With r2SCAN+U, we obtain for Ag2Ni3F8 (space group C2/m) (at 300 K) a median free path (heat carriers) of 15 nm, a median speed (heat carriers) of 1.8 km/s and a median lifetime (heat carriers) of 7.6 ps.

Calculations on tetragonal BiCrGeO$_6$ (space group P4$_2$nm) (at 600 K) with r2SCAN+U yield a median free path (heat carriers) of 34 nm, a median speed (heat carriers) of 3.4 km/s and a median lifetime (heat carriers) of 9.0 ps.

Calculations on monoclinic BaCo$_3$(P$_2$O$_7$)$_2$ (space group P2$_1$/c) (at 600 K) with r2SCAN+U yield a median free path (heat carriers) of 14 nm, a median speed (heat carriers) of 2.9 km/s and a median lifetime (heat carriers) of 4.3 ps.

Calculations on monoclinic silver iridium sulfide AgIrS$_2$ (space group P2$_1$/m) (at 300 K) with r2SCAN yield a median free path (heat carriers) of 34 nm, a median speed (heat carriers) of 2.7 km/s and a median lifetime (heat carriers) of 13 ps.

Calculations on tetragonal calcium platinum nitride Ca$_2$PtN$_2$ (space group I4/mmm) (at 600 K) with r2SCAN yield a median free path (heat carriers) of 26 nm, a median speed (heat carriers) of 2.5 km/s and a median lifetime (heat carriers) of 9.7 ps.

With r2SCAN, we obtain for orthorhombic yttrium zinc sulfide Y$_2$ZnS$_4$ (space group Pnma) (at 300 K) a median free path (heat carriers) of 100 nm, a median speed (heat carriers) of 2.5 km/s and a median lifetime (heat carriers) of 30 ps.

Calculations on rhombohedral manganese iridium sulfide MnIrS$_3$ (space group R$\bar{3}$) (at 600 K) with r2SCAN yield a median free path (heat carriers) of 35 nm, a median speed (heat carriers) of 2.4 km/s and a median lifetime (heat carriers) of 12 ps.

With r2SCAN, we obtain for tetragonal SrHBr (space group P4/nmm) (at 300 K) a median free path (heat carriers) of 9.9 nm, a median speed (heat carriers) of 1.9 km/s and a median lifetime (heat carriers) of 5.7 ps.

Calculations on orthorhombic Ba$_3$GaS$_4$Cl (space group Pnma) (at 300 K) with r2SCAN+rVV10 yield a median free path (heat carriers) of 19 nm, a median speed (heat carriers) of 2.0 km/s and a median lifetime (heat carriers) of 7.9 ps.

With r2SCAN+U, we obtain for rhombohedral strontium chromium tin oxide SrCr$_2$SnO$_6$ (space group R3) (at 600 K) a median free path (heat carriers) of 51 nm, a median speed (heat carriers) of 3.6 km/s and a median lifetime (heat carriers) of 11 ps.

With r2SCAN, we obtain for Bi2CuPtO6 (space group P21/c) (at 300 K) a median free path (heat carriers) of 50 nm, a median speed (heat carriers) of 2.1 km/s and a median lifetime (heat carriers) of 21 ps.

Calculations on trigonal barium magnesium ruthenium oxide Ba$_3$MgRu$_2$O$_9$ (space group P$\bar{3}$m1) (at 600 K) with r2SCAN yield a median free path (heat carriers) of 23 nm, a median speed (heat carriers) of 3.2 km/s and a median lifetime (heat carriers) of 5.9 ps.

Calculations on monoclinic Ba$_2$GaSbO (space group P2$_1$/m) (at 300 K) with r2SCAN+rVV10 yield a median free path (heat carriers) of 27 nm, a median speed (heat carriers) of 1.8 km/s and a median lifetime (heat carriers) of 13 ps.

Calculations on stibioclaudetite (SbAsO$_3$) (at 300 K) with r2SCAN+rVV10 yield a median free path (heat carriers) of 15 nm, a median speed (heat carriers) of 1.7 km/s and a median lifetime (heat carriers) of 8.9 ps.

Calculations on monoclinic bismuth magnesium vanadium oxide BiMgVO$_5$ (space group P2$_1$/c) (at 600 K) with r2SCAN yield a median free path (heat carriers) of 20 nm, a median speed (heat carriers) of 2.5 km/s and a median lifetime (heat carriers) of 7.5 ps.

Calculations on monoclinic BaCu(TeO$_3$)$_2$ (space group C2/c) (at 300 K) with r2SCAN yield a median free path (heat carriers) of 12 nm, a median speed (heat carriers) of 1.8 km/s and a median lifetime (heat carriers) of 6.9 ps.